Hole transport in rhombohedral barium fluorotitanate (BaTiF$_6$) in No. 166 was studied in HSE06 + spin-orbit coupling, where its Seebeck coefficient at 600 K (doping 1e+18 per cm³) equals 752 μV/K, its Seebeck coefficient at 600 K (doping 1e+19 per cm³) equals 554 μV/K, its Seebeck coefficient at 600 K (doping 1e+20 per cm³) equals 357 μV/K and its Seebeck coefficient at 600 K (doping 1e+21 per cm³) equals 169 μV/K.
Within r2SCAN + spin-orbit coupling, hole transport in monoclinic BaF$_6$Sn$_2$ in No. 15 is found to have a Seebeck coefficient at 600 K (doping 1e+18 per cm³) of 756 μV/K, a Seebeck coefficient at 600 K (doping 1e+19 per cm³) of 558 μV/K, a Seebeck coefficient at 600 K (doping 1e+20 per cm³) of 359 μV/K and a Seebeck coefficient at 600 K (doping 1e+21 per cm³) of 164 μV/K.
Within HSE06 + spin-orbit coupling, holes in CdSnSbAs in I212121 is found to have a Seebeck coefficient at 600 K (doping 1e+18 per cm³) of -39 μV/K, a Seebeck coefficient at 600 K (doping 1e+19 per cm³) of 157 μV/K, a Seebeck coefficient at 600 K (doping 1e+20 per cm³) of 141 μV/K and a Seebeck coefficient at 600 K (doping 1e+21 per cm³) of 57 μV/K.
Holes in Sc(NH3)Br3 in P-1 was studied in HSE06 + spin-orbit coupling, where its Seebeck coefficient at 600 K (doping 1e+18 per cm³) equals 661 μV/K, its Seebeck coefficient at 600 K (doping 1e+19 per cm³) equals 463 μV/K, its Seebeck coefficient at 600 K (doping 1e+20 per cm³) equals 268 μV/K and its Seebeck coefficient at 600 K (doping 1e+21 per cm³) equals 95 μV/K.